Computed values

When Sc$_{2}$InAlN$_{4}$ in No. 10 is calculated with PET-OMat-S (machine-learned potential), the formation enthalpy is -1.1 eV per atom.